{"compound": "NiPtCuSn", "space_group": "No. 47", "method": "r²SCAN", "occupation n_5s per Sn atom": 1.4, "E_F-referenced center of mass of the occupied Sn 5s partial DOS [eV]": -8.62, "occupation n_5p per Sn atom": 2.9, "E_F-referenced center of mass of the occupied Sn 5p partial DOS [eV]": -4.87}